CaTiIr2Ge [#119]
functional: optPBE-vdW
volume per atom: 19.0 Å³/atom